CuC<sub>2</sub>N<sub>3</sub> [Cmcm] | r2SCAN+D3(BJ) | maximum distance from Cu to its first-shell neighbors: 1.797 Å